1. YZnP [P-6m2]: SevenNet-0 (machine-learned potential) volume of the conventional unit cell 56.60 Å³, number of formula units Z 1
2. Ta4AlC3 [P6_3/mmc]: PET-OMat-S (machine-learned potential) volume of the conventional unit cell (16 atoms) 206.5 Å³
3. VMn2Tl [Fm-3m]: BLYP (remark: doubtful) volume of the conventional unit cell 269.1 Å³, number of atoms in the cell 16, volume per atom 16.82 Å³
4. Au6Sb3Te2Se [Cm]: DFT (LDA) volume of the conventional unit cell 538.5 Å³, number of atoms in the cell 24